GeF2 (P41212) by r2SCAN+rVV10 => volume of the unit cell 186.7 Å³, number of formula units Z 4
Bi2HgO2Se2 (P-4m2) by HSE06+D3 => volume of the unit cell (Z = 1) 139.4 Å³
K2PdCl5 (P4/mmm) by HSEsol => volume of the unit cell 225.4 Å³, number of formula units Z 1
Mn3Cr4Fe3CoSi5 (R3m) by DFT (PBEsol) (remark: doubtful) => volume of the unit cell (hexagonal axes, 48 atoms) 525.3 Å³
Li3GaH (Pm-3m) by DFT (r2SCAN) => volume of the unit cell (5 atoms) 63.05 Å³, volume per atom 12.61 Å³
ScP2 (P6/mmm) by revPBE => volume of the unit cell (3 atoms) 51.17 Å³
K2Mo3S13 (Cm) by DFT (r2SCAN) => volume of the unit cell (36 atoms) 942.8 Å³
Ca5VP4 (P-1) by DFT (r2SCAN) => volume of the unit cell (40 atoms) 1008 Å³
SnB2ZrO6 (R-3) by DFT (r2SCAN) => volume of the unit cell (hexagonal axes) 364.7 Å³, number of atoms in the cell 30
TiVCN (P3m1) by WC => volume of the unit cell 37.77 Å³, number of atoms in the cell 4
BaSrRhO3 (C2/m) by DFT (r2SCAN) => volume of the unit cell (Z = 4) 387.6 Å³
KLi2Sb (Pmmn) by hybrid DFT (HSE06) => volume of the unit cell (Z = 2) 219.8 Å³
LuMn3CoC (P6/mmm) by DFT (PBE) => volume of the unit cell (Z = 2) 151.4 Å³, volume per atom 12.62 Å³
Li5Sn2 (R-3m) by PET-OMat-S (machine-learned potential) => volume of the unit cell (hexagonal axes, Z = 3) 380.7 Å³
Ga3SbAs2 (Imm2) by r2SCAN+rVV10 => volume of the unit cell 292.4 Å³, number of atoms in the cell 12
CsBr2 (C2/m) by hybrid DFT (HSE06) => volume of the unit cell (12 atoms) 579.4 Å³, volume per atom 48.29 Å³